{"formula": "δ-terbium disilicate", "sg": "Pnma", "xc": "r²SCAN", "unit-cell volume (Z = 4) [Å³]": 566.7}